crystal & space group & case & theory & remark & result \\
\hline
ordered Mg₀.₂₅Zn₀.₇₅Se & P-43m, #215 & Seᵢ center & r2SCAN with HSE06 band edges & further charges may be stable & zero-phonon line for electron capture in charge state +2 2.23 eV; relaxation energy for electron capture in charge state +2 0.90 eV; peak photon energy emitted if electron capture by the +2 charge state is radiative 1.34 eV; full width at half maximum of the emission band at 300 K for electron capture at charge +2 0.52 eV \\
ordered MgTe₀.₅Se₀.₅ & I-42d, #122 & Te_Se center & r2SCAN+rVV10 with HSE06 band edges & - & zero-phonon line for electron capture in charge state +1 3.05 eV; relaxation energy for electron capture in charge state +1 0.39 eV; mean phonon energy of the q → q − 1 electron-capture transition with q = +1 26 meV; Huang–Rhys factor (lower bound) for electron capture in the +1 charge state 14.9; classical electron capture barrier for charge state +1 4.49 eV; peak photon energy emitted if electron capture by the +1 charge state is radiative 2.66 eV \\
ordered Sr₀.₂₅Ca₀.₇₅Te & Cmmm, #65 & V_Te center, Wyck. 4i, x/a = 0, y/b = 0.25, z/c = 0 & r2SCAN+rVV10 with HSE06 band edges & further charges may be stable & zero-phonon line for electron capture in charge state +2 1.26 eV; relaxation energy for electron capture in charge state +2 0.36 eV; mean phonon energy of the q → q − 1 electron-capture transition with q = +2 19 meV; Huang–Rhys factor (lower bound) for electron capture in the +2 charge state 19.3; classical electron capture barrier for charge state +2 0.56 eV; peak photon energy emitted if electron capture by the +2 charge state is radiative 0.90 eV \\
Ag₃AsS₄ & Pmn2₁, #31 & Ni_As center & r2SCAN with HSE06 band edges & - & zero-phonon line for hole capture in charge state -1 0.93 eV; Franck–Condon shift for hole capture at charge -1 0.11 eV; peak emission energy Eem for hole capture at charge -1 (if radiative) 0.81 eV; emission linewidth at 300 K for hole capture by the -1 charge state 0.18 eV \\
h-BN & - & V_N center & hybrid DFT (HSE06) & - & zero-phonon line for hole capture in charge state 0 3.31 eV; Franck–Condon shift for hole capture at charge 0 0.81 eV; avg. phonon energy (h⁺ capture at q = 0) 103 meV; lower bound to the Huang-Rhys S factor for hole capture at a centre in charge state 0 7.9; classical energy barrier for hole capture by multiphonon emission at charge 0 1.92 eV; peak emission energy Eem for hole capture at charge 0 (if radiative) 2.50 eV \\
AgAlSeTe & I2₁2₁2₁, #24 & F_Te center & r2SCAN+rVV10 with HSE06 band edges & - & zero-phonon line for hole capture in charge state -1 1.10 eV; Franck–Condon shift for hole capture at charge -1 0.28 eV; avg. phonon energy (h⁺ capture at q = -1) 28 meV; classical energy barrier for hole capture by multiphonon emission at charge -1 0.59 eV; peak emission energy Eem for hole capture at charge -1 (if radiative) 0.82 eV; emission linewidth at 300 K for hole capture by the -1 charge state 0.30 eV \\
S₂Sr₃Te & Immm, #71 & Li_Sr center, on the 2a site, fractional coordinates 0, 0, 0 & r2SCAN+rVV10 with HSE06 band edges & further charges may be stable & zero-phonon line for electron capture in charge state 0 2.31 eV; relaxation energy for electron capture in charge state 0 0.43 eV; mean phonon energy of the q → q − 1 electron-capture transition with q = 0 22 meV; Huang–Rhys factor (lower bound) for electron capture in the 0 charge state 19.7; classical electron capture barrier for charge state 0 2.08 eV; peak photon energy emitted if electron capture by the 0 charge state is radiative 1.88 eV \\
C & Fd-3m & interstitial Fe & hybrid DFT (HSE06) & further charges may be stable & zero-phonon line for hole capture in charge state -1 3.60 eV; Franck–Condon shift for hole capture at charge -1 0.12 eV; avg. phonon energy (h⁺ capture at q = -1) 91 meV; lower bound to the Huang-Rhys S factor for hole capture at a centre in charge state -1 1.3; classical energy barrier for hole capture by multiphonon emission at charge -1 25.52 eV; peak emission energy Eem for hole capture at charge -1 (if radiative) 3.49 eV \\
ordered W₀.₅Mo₀.₅Se₂ & P-6m2, #187 & V_Se center, 2i site at (2/3, 1/3, 0.37) & r2SCAN+rVV10 with HSE06 band edges & - & zero-phonon line for hole capture in charge state -1 0.88 eV; Franck–Condon shift for hole capture at charge -1 0.07 eV; peak emission energy Eem for hole capture at charge -1 (if radiative) 0.81 eV; emission linewidth at 300 K for hole capture by the -1 charge state 0.14 eV \\
monoclinic HfO2 & P21/c & Br on O's site, site 4e at 0.43 0.17 0.66 & r2SCAN with HSE06 band edges & - & zero-phonon line for hole capture in charge state 0 4.96 eV; Franck–Condon shift for hole capture at charge 0 0.81 eV; avg. phonon energy (h⁺ capture at q = 0) 64 meV; lower bound to the Huang-Rhys S factor for hole capture at a centre in charge state 0 12.7; classical energy barrier for hole capture by multiphonon emission at charge 0 5.33 eV; peak emission energy Eem for hole capture at charge 0 (if radiative) 4.15 eV \\
ordered MgSiAs₁.₅P₀.₅ & C2, #5 & V_As center, on the 2a site, fractional coordinates 0, 0.7, 0 & r2SCAN with HSE06 band edges & - & zero-phonon line for hole capture in charge state -1 0.99 eV; Franck–Condon shift for hole capture at charge -1 0.28 eV; avg. phonon energy (h⁺ capture at q = -1) 25 meV; lower bound to the Huang-Rhys S factor for hole capture at a centre in charge state -1 11.3; classical energy barrier for hole capture by multiphonon emission at charge -1 0.44 eV; peak emission energy Eem for hole capture at charge -1 (if radiative) 0.71 eV \\
F₆PdZn & R-3, #148 & Li_Zn center & r2SCAN with HSE06 band edges & further charges may be stable & zero-phonon line for electron capture in charge state 0 2.75 eV; relaxation energy for electron capture in charge state 0 0.62 eV; mean phonon energy of the q → q − 1 electron-capture transition with q = 0 56 meV; Huang–Rhys factor (lower bound) for electron capture in the 0 charge state 11.0; classical electron capture barrier for charge state 0 1.83 eV; peak photon energy emitted if electron capture by the 0 charge state is radiative 2.13 eV \\
delafossite AgO₂Rh & R-3m, #166 & C_O center & r2SCAN with HSE06 band edges & further charges may be stable & zero-phonon line for hole capture in charge state -1 1.52 eV; Franck–Condon shift for hole capture at charge -1 0.13 eV; avg. phonon energy (h⁺ capture at q = -1) 67 meV; lower bound to the Huang-Rhys S factor for hole capture at a centre in charge state -1 1.9; classical energy barrier for hole capture by multiphonon emission at charge -1 3.71 eV; peak emission energy Eem for hole capture at charge -1 (if radiative) 1.39 eV \\
Al₂MgO₆Ti & R3, #146 & Ti_Al center, on the 3a site, fractional coordinates 0, 0, 0.21 & r2SCAN with HSE06 band edges & - & zero-phonon line for hole capture in charge state 0 4.14 eV; Franck–Condon shift for hole capture at charge 0 0.66 eV; avg. phonon energy (h⁺ capture at q = 0) 87 meV; lower bound to the Huang-Rhys S factor for hole capture at a centre in charge state 0 7.7; classical energy barrier for hole capture by multiphonon emission at charge 0 4.58 eV; peak emission energy Eem for hole capture at charge 0 (if radiative) 3.48 eV \\
rhombohedral AlLaO₃ & R-3c, #167 & Cr_Al center & r2SCAN with HSE06 band edges & - & zero-phonon line for electron capture in charge state +1 3.49 eV; relaxation energy for electron capture in charge state +1 0.84 eV; mean phonon energy of the q → q − 1 electron-capture transition with q = +1 84 meV; Huang–Rhys factor (lower bound) for electron capture in the +1 charge state 10.0; classical electron capture barrier for charge state +1 2.10 eV; peak photon energy emitted if electron capture by the +1 charge state is radiative 2.65 eV \\
HfSnS3 & Pnma & S vacancy, site 4c at 0.27 0.25 0.22 & r2SCAN+rVV10 with HSE06 band edges & further charges may be stable & zero-phonon line for hole capture in charge state 0 0.95 eV; Franck–Condon shift for hole capture at charge 0 0.29 eV; avg. phonon energy (h⁺ capture at q = 0) 21 meV; lower bound to the Huang-Rhys S factor for hole capture at a centre in charge state 0 13.8; classical energy barrier for hole capture by multiphonon emission at charge 0 0.38 eV; peak emission energy Eem for hole capture at charge 0 (if radiative) 0.66 eV \\
chalcopyrite AgGaS2 & I-42d & S on Ga's site & hybrid DFT (HSE06) & - & zero-phonon line for electron capture in charge state 0 1.25 eV; relaxation energy for electron capture in charge state 0 0.37 eV; mean phonon energy of the q → q − 1 electron-capture transition with q = 0 31 meV; Huang–Rhys factor (lower bound) for electron capture in the 0 charge state 12.0; classical electron capture barrier for charge state 0 0.53 eV; peak photon energy emitted if electron capture by the 0 charge state is radiative 0.88 eV \\
CsK2Sb & Fm-3m & O on Sb's site & r2SCAN+rVV10 with HSE06 band edges & - & zero-phonon line for hole capture in charge state 0 0.91 eV; Franck–Condon shift for hole capture at charge 0 0.34 eV; avg. phonon energy (h⁺ capture at q = 0) 24 meV; lower bound to the Huang-Rhys S factor for hole capture at a centre in charge state 0 14.1; classical energy barrier for hole capture by multiphonon emission at charge 0 0.23 eV; peak emission energy Eem for hole capture at charge 0 (if radiative) 0.56 eV \\
high-temperature GeSe₂ & - & Al_Ge center, crystallographic site 4e, x/a = 0.33, y/b = 0.69, z/c = 0.23 & r2SCAN+rVV10 with HSE06 band edges & - & zero-phonon line for electron capture in charge state 0 1.84 eV; relaxation energy for electron capture in charge state 0 0.25 eV; mean phonon energy of the q → q − 1 electron-capture transition with q = 0 29 meV; Huang–Rhys factor (lower bound) for electron capture in the 0 charge state 8.5; classical electron capture barrier for charge state 0 2.56 eV; peak photon energy emitted if electron capture by the 0 charge state is radiative 1.59 eV \\
baddeleyite O₂Ti & - & Tiᵢ center & r2SCAN with HSE06 band edges & further charges may be stable & zero-phonon line for hole capture in charge state +3 2.10 eV; Franck–Condon shift for hole capture at charge +3 0.84 eV; peak emission energy Eem for hole capture at charge +3 (if radiative) 1.26 eV; emission linewidth at 300 K for hole capture by the +3 charge state 0.62 eV \\
elpasolite Cs2NaScF6 & - & Sc on Na's site & r2SCAN with HSE06 band edges & - & zero-phonon line for hole capture in charge state +1 7.05 eV; avg. phonon energy (h⁺ capture at q = +1) 53 meV; peak emission energy Eem for hole capture at charge +1 (if radiative) 5.46 eV \\
In₂Mg₂Se₅ & P-3m1, #164 & Seᵢ center & r2SCAN+rVV10 with HSE06 band edges & - & zero-phonon line for electron capture in charge state +1 0.94 eV; relaxation energy for electron capture in charge state +1 0.74 eV \\
InNbO₄ & C2/m, #12 & Ti_Nb center & r2SCAN with HSE06 band edges & further charges may be stable & zero-phonon line for electron capture in charge state 0 3.86 eV; relaxation energy for electron capture in charge state 0 1.28 eV; mean phonon energy of the q → q − 1 electron-capture transition with q = 0 59 meV; Huang–Rhys factor (lower bound) for electron capture in the 0 charge state 21.8; classical electron capture barrier for charge state 0 1.30 eV; peak photon energy emitted if electron capture by the 0 charge state is radiative 2.58 eV \\
Al₃N₄Y & Cm, #8 & Mg_Y center & DD-RSH-CAM & - & zero-phonon line for electron capture in charge state 0 2.80 eV; relaxation energy for electron capture in charge state 0 0.88 eV; mean phonon energy of the q → q − 1 electron-capture transition with q = 0 67 meV; Huang–Rhys factor (lower bound) for electron capture in the 0 charge state 13.0; classical electron capture barrier for charge state 0 1.06 eV; peak photon energy emitted if electron capture by the 0 charge state is radiative 1.93 eV \\